First-principles data

crystal & space group & case & method & remark & result \\
\hline
monoclinic La2OSe2 & P2_1/c & at 300 K & DFT (r2SCAN) & - & cubic force at classical thermal amplitudes (% of harmonic) 16; percentage of the inverse lifetime of heat-carrying phonons due to four-phonon collisions 5; coherences' conductivity κ_C as a percentage of total lattice thermal conductivity 10 \\
monoclinic Li3CeSc2Se6 & C2/m & - & hybrid DFT (HSE06) & - & calculated minimum direct band gap 2.65 eV \\
orthorhombic Ba3Y2O6 & Pbam & - & DFT (r2SCAN) & - & B/G 2.25; longitudinal acoustic velocity 4.75 km s⁻¹; S-wave velocity V_S 2.51 km s⁻¹; average sound speed v_avg 2.81 km s⁻¹; Debye temperature (Θ_D) 319 K; minimum lattice thermal conductivity 0.79 W m⁻¹ K⁻¹ \\
PtSe2 (0001) (P-3m1)/Ag2O (110) (Pn-3m) interface & - & - & r2SCAN+rVV10 & this method failed a lab check: work of separation & W_sep 0.67 J/m² \\
rhombohedral Mg2In3GaO8 & R-3m & on the lattice of Cd2In3GaO8 & HISS & - & calculated electronic band gap 4.1 eV \\
hexagonal Y3CuGeSe7 & P6_3 & - & DFT (r2SCAN) & - & average on-site force constant of Y 94 N/m; average on-site force constant of Cu 94 N/m; average on-site force constant of Ge 222 N/m; average on-site force constant of Se 115 N/m \\
cubic CsRb2IrH6 & Fm-3m & - & DFT (r2SCAN) & - & m*_DOS (electrons) 2.2 m_0; effective density of states for electrons at T = 300 K 8.3e+19 cm⁻³; energy difference between the first and second conduction bands 0.00 eV; valence-band separation E_v1 − E_v2 0.00 eV \\
hexagonal La2Pt2GeAs & P-6m2 & - & DFT (r2SCAN) & - & bulk elastic modulus 106 GPa \\